Simulation summary

Q: What does r2SCAN+rVV10 give for BaZrO₃(100) with an AgBr(100) overlayer?
A: The work of separation (WoS) is 0.912 J/m², the shortest interatomic distance across the interface is 2.78 Å and the potential step due to the interface dipole is 1.70 eV.

Task: estimate the r2SCAN+rVV10 result for AlSb(111)B with a BaF₂(111) overlayer, coincidence cell 2.
Answer: work of separation (WoS) 0.679 J/m², shortest interatomic distance across the interface 1.74 Å and potential step due to the interface dipole -0.988 eV

Task: estimate the r2SCAN+rVV10 result for Rh₂P(111) with a ScAl₃(111) overlayer.
Answer: work of separation (WoS) 2.97 J/m², shortest interatomic distance across the interface 2.34 Å and work function difference (film minus the substrate) -0.33 eV

Q: What does r2SCAN+rVV10 give for Co₂FeAl(110) with an Ir₂P(110) overlayer?
A: The work of separation (WoS) is 4.93 J/m², the shortest interatomic distance across the interface is 2.36 Å and the work function difference (film minus the substrate) is 0.30 eV.

Q: What does r2SCAN+rVV10 give for GaAs(100) with a Sr₄As₂O(001) overlayer?
A: The work of separation (WoS) is 1.03 J/m², the shortest interatomic distance across the interface is 2.43 Å and the potential step due to the interface dipole is -1.61 eV.

Q: What does r2SCAN+rVV10 give for BaMg₂Bi₂(0001) with a SiS₂(100) overlayer?
A: The work of separation (WoS) is 0.16 J/m², the shortest interatomic distance across the interface is 2.68 Å and the potential step due to the interface dipole is -0.37 eV.

Q: What does r2SCAN+rVV10 give for HgCdO₂(111̄) with a MgMoO₄(010) overlayer?
A: The work of separation (WoS) is 0.54 J/m², the shortest interatomic distance across the interface is 2.00 Å and the potential step due to the interface dipole is 0.17 eV.

Q: What does r2SCAN+rVV10 give for NiSi₂(111) with an In(101) overlayer?
A: The work of separation (WoS) is 1.41 J/m², the shortest interatomic distance across the interface is 2.68 Å and the work function difference (film minus the substrate) is -0.620 eV.

Q: What does r2SCAN+rVV10 give for CdCl₂(0001) with a rhombohedral InSe(0001) overlayer?
A: The work of separation (WoS) is 0.232 J/m², the shortest interatomic distance across the interface is 3.78 Å and the potential step due to the interface dipole is 0.0498 eV.

Q: What does r2SCAN+rVV10 give for InAs(110) with a RbNdO₂(101̄4) overlayer?
A: The work of separation (WoS) is 0.577 J/m², the shortest interatomic distance across the interface is 2.09 Å and the potential step due to the interface dipole is -2.06 eV.

Q: What does r2SCAN+rVV10 give for Mo₂N(001) with a Mo₃Al₂C(100) overlayer?
A: The work of separation (WoS) is 4.53 J/m², the shortest interatomic distance across the interface is 2.01 Å and the work function difference (film minus the substrate) is 0.49 eV.

Q: What does r2SCAN+rVV10 give for P42/nmc HfO2(001) on P63mc CdSe(10-10)?
A: The work of separation (WoS) is 0.50 J/m², the shortest interatomic distance across the interface is 2.29 Å and the potential step due to the interface dipole is 0.08 eV.

Q: What does r2SCAN+rVV10 give for BaSnO₃(100) with a Ba₃As₂O₈(0001) overlayer?
A: The work of separation (WoS) is 0.817 J/m², the shortest interatomic distance across the interface is 2.18 Å and the potential step due to the interface dipole is -2.12 eV.

Task: estimate the r2SCAN+rVV10 result for BaZnO₂(0001) with a NdB₆(111) overlayer (remark: this method failed a lab check: work of separation).
Answer: work of separation (WoS) 1.88 J/m²

Task: estimate the r2SCAN+rVV10 result for the Rh(001)–V-terminated V₃Si(001) interface (remark: this method failed its lab check).
Answer: interfacial cleavage energy 5.99 J/m², work of adhesion (lesser of the work of separation and twice the metal surface energy) 5.99 J/m² and angle of contact 19 deg

Q: What does r2SCAN+rVV10 give for Au(110) with a Zr₉S₂(110) overlayer, coincidence cell 2?
A: The work of separation (WoS) is 4.28 J/m², the shortest interatomic distance across the interface is 2.68 Å and the work function difference (film minus the substrate) is -1.45 eV.

Q: What does r2SCAN+rVV10 give for ferroelectric orthorhombic ZrO₂(110) with an InP(110) overlayer?
A: The work of separation (WoS) is 0.831 J/m², the shortest interatomic distance across the interface is 2.19 Å and the potential step due to the interface dipole is 1.22 eV.

Q: What does r2SCAN+rVV10 give for SnO₂(100) with a Si₃Ge(110) [diamond structure (100)] overlayer?
A: The work of separation (WoS) is 1.99 J/m², the shortest interatomic distance across the interface is 1.66 Å and the potential step due to the interface dipole is -1.23 eV.

Task: estimate the r2SCAN+rVV10 result for CaTa₄O₁₁(112̄0) with a ThNi₂(101̄1) overlayer (remark: this method failed a lab check: work of separation).
Answer: work of separation (WoS) 2.24 J/m²

Q: What does r2SCAN+rVV10 give for Si(100) with a CsBr(100) overlayer?
A: The work of separation (WoS) is 0.575 J/m², the shortest interatomic distance across the interface is 2.39 Å and the potential step due to the interface dipole is -0.553 eV.

Q: What does r2SCAN+rVV10 give for GaAs(110) with a Na₃AgO₂(112) overlayer?
A: The work of separation (WoS) is 1.11 J/m², the shortest interatomic distance across the interface is 1.86 Å and the potential step due to the interface dipole is -2.29 eV.

Task: estimate the r2SCAN+rVV10 result for hexagonal BN(0001) with a CdAs₂(100) overlayer.
Answer: work of separation (WoS) 0.23 J/m², shortest interatomic distance across the interface 3.22 Å and potential step due to the interface dipole 1.00 eV

Task: estimate the r2SCAN+rVV10 result for Te(101̄0) with a CaTe(100) overlayer.
Answer: work of separation (WoS) 0.355 J/m², shortest interatomic distance across the interface 3.34 Å and potential step due to the interface dipole -0.215 eV

Q: What does r2SCAN+rVV10 give for BaO₂(001) with a GdScO₃(100) overlayer?
A: The work of separation (WoS) is 0.787 J/m², the shortest interatomic distance across the interface is 2.33 Å and the potential step due to the interface dipole is 0.862 eV.